Computed values

With r2SCAN, we obtain for V2WO8 in No. 8 a percent change in lattice parameter a per 1% change in volume of -0.01, a relative change in lattice constant b (%) for a volume expansion of 1% of 0.02 and a percentage lattice strain Δc/c at 1% volume dilatation of 0.99.
Calculations on AgCuInGaTe4 in No. 82 with r²SCAN+rVV10 yield a percent change in lattice parameter a per 1% change in volume of 0.33 and a percentage lattice strain Δc/c at 1% volume dilatation of 0.35.
Calculations on hibonite (calcium hexaaluminate) with r2SCAN yield a percent change in lattice parameter a per 1% change in volume of 0.29 and a percentage lattice strain Δc/c at 1% volume dilatation of 0.43.
With r²SCAN+rVV10, we obtain for GeTe2 (germanium ditelluride) in No. 122 a percent change in lattice parameter a per 1% change in volume of 0.90 and a percentage lattice strain Δc/c at 1% volume dilatation of -0.81.
Calculations on Cr2AlB2 MAB phase with r2SCAN yield a percent change in lattice parameter a per 1% change in volume of 0.29, a relative change in lattice constant b (%) for a volume expansion of 1% of 0.32 and a percentage lattice strain Δc/c at 1% volume dilatation of 0.39.
With r2SCAN, we obtain for ilmenite cadmium titanate a percent change in lattice parameter a per 1% change in volume of 0.25 and a percentage lattice strain Δc/c at 1% volume dilatation of 0.51.
Calculations on CaNbO4 in P-1 with r2SCAN yield a percent change in lattice parameter a per 1% change in volume of 0.21, a relative change in lattice constant b (%) for a volume expansion of 1% of 0.41 and a percentage lattice strain Δc/c at 1% volume dilatation of -0.01.
With r²SCAN+rVV10, we obtain for Ca3BiAs in No. 59 a percent change in lattice parameter a per 1% change in volume of 0.22, a relative change in lattice constant b (%) for a volume expansion of 1% of 0.41 and a percentage lattice strain Δc/c at 1% volume dilatation of 0.38.
Calculations on NiFe2(PO4)2 in No. 14 with r²SCAN+U yield a percent change in lattice parameter a per 1% change in volume of 0.32, a relative change in lattice constant b (%) for a volume expansion of 1% of 0.27 and a percentage lattice strain Δc/c at 1% volume dilatation of 0.40.